Simulation summary

r2SCAN+rVV10 with HSE06 band edges run on Fm-3m aluminum(110) deposited on R-3m NaHoS2(10-14), coincidence cell 2 (remark: this method failed a lab check: a barrier's change between two metals on one substrate; 4f levels left out) finished: electron barrier height = 0.590 eV, hole barrier height = 2.52 eV
r2SCAN + spin-orbit coupling run on tetragonal Ru2VGe (space group P4/mmm, #123) finished: MAE per unit volume = -0.62 MJ/m³
HSE06 + spin-orbit coupling run on NaZn(CO3)(OH) (space group Pc), electrons finished: (PF/τ)_max (300 K) = 3.0 ×10¹⁰ W/(m K² s), (PF/τ)_max (600 K) = 8.4 ×10¹⁰ W/(m K² s), (PF/τ)_max (900 K) = 16 ×10¹⁰ W/(m K² s)
HSE06 run on WMo3 (space group Cmmm) finished: enthalpy of formation = 0.0 eV atom⁻¹
r²SCAN run on tetragonal Mg2Au2In (space group P4/mbm, #127) finished: unscreened Drude plasma energy = 6.89 eV, minimum unscreened plasma energy over polarizations = 6.73 eV, lowest plasmon energy = 9.81 eV, plasmonic quality factor −ε1/ε2 at 633 nm = 1.9, solar absorptivity of the opaque material = 15 %, T_vis of a 10 nm film = 23 %
r²SCAN run on (100) tetragonal Na3CrO4 surface (space group I-42m, #121), 7.5 Å thick film finished: average nearest-neighbor distance = 1.897 Å, slab thickness between the outermost nuclei = 7.007 Å, shortest nearest-neighbor distance = 1.642 Å
HSE06 run on monoclinic ordered Ta0.5Nb0.5O2 (space group Pc, #7) finished: computed bandgap energy = 1.1 eV
r2SCAN with HSE06 band edges run on orthorhombic HgBeSe2 (space group Pna2_1, #33), Hg-site vacancy (remark: further charges may be stable) finished: zero-phonon line for electron capture in charge state -1 = 1.24 eV, Franck-Condon shift dFC for capture of an electron by a center of charge -1 = 0.34 eV, mean energy of the phonons coupled to electron capture by a center of charge -1 = 39 meV, classical activation energy for non-radiative electron capture by a centre of charge -1 = 0.60 eV, PL peak position for radiative electron capture by the -1 charge state = 0.90 eV, full width at half maximum of the emission band at 300 K for electron capture at charge -1 = 0.34 eV
r²SCAN run on hexagonal NiAuS2 (space group P6_3/mmc, #194) finished: zz component of the Ni electric-field-gradient tensor in its principal axis system = 2.24 ×10²¹ V/m², asymmetry parameter of the electric field gradient at Ni = 0.00, unsigned quadrupole coupling constant (QCC) of Ni = 8.79 MHz, highest Ni NQR frequency = 4.40 MHz, zz component of the S electric-field-gradient tensor in its principal axis system = 1.65 ×10²¹ V/m², asymmetry parameter of the electric field gradient at S = 0.00
r²SCAN run on cubic CaF2 (space group Fm-3m, #225), Ca-site Ba, x_Ba = 12.5% finished: computed largest spacing between adjacent energy levels near the Fermi level = 7.658 eV, computed gap between the highest occupied and lowest unoccupied levels = 7.658 eV; vs observed: undoped CaF2 (Fm-3m): band gap = 12.1 eV (bulk)
RPBE run on hexagonal Ti2CS (space group P6_3/mmc, #194) finished: enthalpy of formation = -1.2 eV atom⁻¹
r2SCAN+U run on (001) monoclinic Fe(BF4)F surface (space group C2/c, #15), terminated by half a plane of Fe, with F beneath finished: surface energy γ = 0.4 J/m2
HSE06 run on Ga substituting for Si at the NiSi2(001)/Si(001) interface, sheet concentration of 1.69×10¹⁴ atoms/cm² (remark: an idealized interface; the same calculation in r2SCAN failed its lab check) finished: dopant-induced shift of the electron Schottky barrier = 0.05 eV
r2SCAN and HSE06 run on trigonal MgRuF6 (space group P-31c, #163) finished: electronic contribution to the dielectric constant = 2.43, lattice contribution to the permittivity ε_latt = 2.76, RI = 1.56, n_max − n_min = 0.015, reflectance in the transparent region below the gap = 0.048, electronic polarizability volume = 7.47 Å³ per formula unit
HSE06 run on (11-20) hexagonal Ru2CoNi surface (space group P-6m2, #187), 3.9 Å thick film finished: net spin moment = 1.4 μB/atom
HSE06 run on monoclinic HgCd5O6 (space group C2/m, #12) finished: computed direct gap Eg^dir = 0.33 eV
an optimally tuned hybrid (PBE-based, with a spin-orbit correction) run on cubic NaSrHfSbO6 (space group F-43m, #216) finished: computed Eg,dir − Eg,fund (OT hybrid functional) = 0.00 eV
r²SCAN run on hexagonal LaYPd4Sn2 (space group P-6m2, #187) finished: electrical resistivity along the a axis at 300 K = 18 uOhm cm, c-axis resistivity at 300 K = 53 uOhm cm
rev-vdW-DF2 run on rhombohedral LuClAt2 (space group R3m, #160) finished: atomic volume = 35 Å3/atom
r2SCAN+rVV10 run on Sc2Br2Cl (space group C2/m) finished: hole effective mass along a direction 18° from [101] = 5.2 m₀, hole effective mass along b = 5.5 m₀, hole effective mass along a direction 8° from [10−1] = 7.0 m₀
r2SCAN + spin-orbit coupling run on orthorhombic YSeS (space group Immm, #71) (remark: The undoped crystal's own electrons and holes change the coefficient by 10 μV/K or more up to 10¹⁸ per cm³ at 600 K and up to 10²⁰ at 900 K, and the second set's often at heavier doping and lower temperature too. Those values, of which some even have their sign reversed, hang on the gap, and on giving electrons and holes the same relaxation time. r2SCAN usually makes a gap too narrow. HSE06 gives these bands a gap of 1.24 eV) finished: thermoelectric power of the undoped crystal parallel to the a axis at 600 K = 716 μV/K, thermoelectric power of the undoped crystal parallel to the a axis at 900 K = 552 μV/K, intrinsic Seebeck coefficient along the b axis at 600 K = -673 μV/K, intrinsic Seebeck coefficient along the b axis at 900 K = -492 μV/K, intrinsic c-axis thermopower at 600 K = 370 μV/K, intrinsic c-axis thermopower at 900 K = 462 μV/K
r²SCAN run on monoclinic NaLiZn3O4 (space group Cm, #8) finished: hole effective mass along b = 2.1 m₀, effective hole mass along a direction tilted 3° from the c axis = 2.6 m₀, hole effective mass at 3° from the a* axis = 3.9 m₀
r2SCAN+U run on orthorhombic Fe2SiO4 (space group Pnma, #62), T = 600 K finished: median phonon group velocity (heat-carrying modes, minimum-κ direction) = 2.2 km s⁻¹, median relaxation time τ of the heat carriers in the most thermally resistive direction = 2.2 ps
r2SCAN + spin-orbit coupling run on YCo5 (space group P6/mmm) finished: orbital moment of Y for c-axis magnetisation = -0.023 μB, Y orbital magnetic moment (spin quantization axis along a) = -0.011 μB
r2SCAN+rVV10 run on monoclinic RbS3 (space group P2_1/c, #14) finished: distance to the convex hull = 7 meV atom⁻¹, cohesive energy = 3.16 eV atom⁻¹, mass density = 2.62 g/cm3
r²SCAN run on Pt4Zn3Ga (space group I4/mmm) finished: C11 = 283 GPa, C12 = 171 GPa, C13 = 157 GPa, C33 = 261 GPa, C44 = 73.9 GPa, C66 = 122 GPa
r²SCAN run on (110) cubic In8IrO8 surface (space group Fm-3m, #225), terminated by 2 In, with 2 O beneath finished: mean tensile surface stress (τ11 + τ22)/2 = 0.3 N/m
r²SCAN run on orthorhombic ZrCoGe3 (space group Pbcm, #57) finished: net spin moment = 0.0 μB/atom
r2SCAN + spin-orbit coupling run on monoclinic Ba2GeP2 (space group P2_1/c, #14), free holes (remark: The undoped crystal's own electrons and holes change the coefficient by 10 μV/K or more up to 10¹⁸ per cm³ at 600 K and up to 10¹⁹ at 900 K, and the second set's often at heavier doping and lower temperature too. Those values, of which some even have their sign reversed, hang on the gap, and on giving electrons and holes the same relaxation time. r2SCAN usually makes a gap too narrow. HSE06 gives these bands a gap of 0.94 eV) finished: (PF/τ)_max (300 K) = 7.6 ×10¹⁰ W/(m K² s), (PF/τ)_max (600 K) = 17 ×10¹⁰ W/(m K² s), (PF/τ)_max (900 K) = 20 ×10¹⁰ W/(m K² s)
r²SCAN run on monoclinic Ga4NbO8 (space group C2/m, #12) finished: n-type DOS effective mass = 8.0 m₀, effective DOS Nc (T = 300 K) = 5.6e+20 cm⁻³, energy difference from the first conduction band to the next with the same spin = 0.05 eV, effective mass of a hole (m*h) = 0.87 m₀, density of states effective mass of holes = 6.4 m₀, effective density of states in the valence band at 300 K = 4e+20 cm⁻³
r²SCAN run on orthorhombic V5Rh6Ni (space group Immm, #71), -1% strain applied along the [100] axis finished: lattice constant a = 3.817 Å, unit-cell parameter b = 7.181 Å, lattice constant c = 11.49 Å, mass density = 9.812 g/cm3, average nearest-neighbor distance = 2.578 Å, shortest Ni nearest-neighbour distance = 2.574 Å
r²SCAN run on cubic La2FeGa6 (space group Fm-3m, #225) finished: normalized volume derivative of the magnetic moment, (V/M)(dM/dV) = 0.75, K = 76.4 GPa